Cu10SnGe in C2/m (at 6 GPa) was studied in PET-OMat-S (machine-learned potential), where its volume equals 12.5 Å³ per atom.
Within DD-r2SCANH, SrN3Br in P21/m, #11 is found to have a calculated band gap of 6.62 eV.
Within DFT (r2SCAN), Lu2(CN2)3 in R32 (remark: signs depend on the cell's orientation) is found to have an electrons' part of the Pockels coefficient (r11) of -1.78 pm/V and an electrons' part of the Pockels coefficient (r41) of 0.00 pm/V.
Within DFT (r2SCAN), Ac3PrRb4O8 in R-3m, #166 is found to have an electron mass (in the ab plane) of 0.47 m_e and an electron mass (along c) of 0.49 m_e.